{"formula": "NiAuAl", "sg": "No. 129", "xc": "r2SCAN+rVV10", "cell volume V (6 atoms) [Å³]": 81.96}
{"formula": "CrGeO4", "sg": "I41md", "xc": "MACE-MPA-0 (machine-learned potential)", "cell volume V [Å³]": 238.2, "number of formula units Z": 4}
{"formula": "BaLa2MgSe5", "sg": "No. 62", "xc": "r2SCAN+rVV10", "cell volume V (Z = 4) [Å³]": 1048}
{"formula": "HfZr16Si7", "sg": "No. 97", "xc": "r2SCAN", "cell volume V [Å³]": 953.8, "number of atoms in the cell": 48}
{"formula": "Zr3Al", "sg": "Pmmn", "xc": "r2SCAN+D3(BJ)", "cell volume V [Å³]": 166.9, "number of formula units Z": 2}
{"formula": "MgHg2Te3", "sg": "No. 164", "xc": "r2SCAN+rVV10", "cell volume V [Å³]": 164.2, "number of formula units Z": 1, "volume per atom [Å³]": 27.37}
{"formula": "MgCr2Se4", "sg": "Fd-3m", "xc": "r2SCAN", "cell volume V (Z = 8) [Å³]": 1229, "volume per atom [Å³]": 21.94}
{"formula": "CaLaGa4", "sg": "No. 44", "xc": "HISS", "cell volume V [Å³]": 266.1, "number of atoms in the cell": 12}
{"formula": "tin", "sg": "No. 194", "xc": "PBEsol", "cell volume V [Å³]": 283.5, "number of atoms in the cell": 8}
{"formula": "ordered Ge0.25Si0.75O2", "sg": "No. 149", "xc": "PBE", "cell volume V (24 atoms) [Å³]": 399.9}
{"formula": "Eu5Pt2", "sg": "No. 15", "xc": "r2SCAN", "cell volume V [Å³]": 864.9, "number of formula units Z": 4}
{"formula": "Ni3AgSb2Bi", "sg": "No. 8", "xc": "r2SCAN", "cell volume V (Z = 2) [Å³]": 254.9}
{"formula": "RuCu3", "sg": "No. 225", "xc": "PET-OMat-S (machine-learned potential)", "cell volume V (Z = 4) [Å³]": 200.5, "volume per atom [Å³]": 12.53}
{"formula": "MgMn2Cl6", "sg": "C2/m", "xc": "r2SCAN+rVV10", "remark": "not the ground state", "cell volume V [Å³]": 403.8, "number of atoms in the cell": 18, "volume per atom [Å³]": 22.43}
{"formula": "HfNbO4", "sg": "No. 115", "xc": "PBEsol", "cell volume V (6 atoms) [Å³]": 63.22, "volume per atom [Å³]": 10.54}
{"formula": "γ′-AlPt3", "xc": "PBEsol", "cell volume V (4 atoms) [Å³]": 58.13}
{"formula": "Pb2Sb2Te3S2", "sg": "No. 8", "xc": "MACE-MPA-0 (machine-learned potential)", "cell volume V [Å³]": 607.6, "number of formula units Z": 2}
{"formula": "wurtzite CdSe", "sg": "P63mc", "xc": "r2SCAN", "cell volume V (Z = 2) [Å³]": 115.5, "volume per atom [Å³]": 28.86}
{"formula": "PbNb6O16", "sg": "No. 38", "xc": "r2SCANh", "cell volume V [Å³]": 592.8, "number of atoms in the cell": 46}
{"formula": "ScMo2Al2In2", "sg": "No. 44", "xc": "PBEsol", "cell volume V [Å³]": 251.6, "number of formula units Z": 2}
{"formula": "Fe5Ir", "sg": "No. 12", "xc": "HSE06", "cell volume V (Z = 2) [Å³]": 153.6}
{"formula": "In3Te4", "sg": "Fd-3m", "xc": "PET-MAD-S 1.6 (machine-learned potential)", "cell volume V [Å³]": 1924, "number of atoms in the cell": 56}
{"formula": "Pt2Cu5Ni", "sg": "No. 139", "xc": "HSE06", "remark": "doubtful: a missing or small moment may come from starting with too little spin, or none", "cell volume V [Å³]": 201.9, "number of formula units Z": 2, "volume per atom [Å³]": 12.62}
{"formula": "Ac4Cu3GaO12", "sg": "Im-3m", "xc": "r2SCAN", "cell volume V [Å³]": 483.6, "number of formula units Z": 2, "volume per atom [Å³]": 12.09}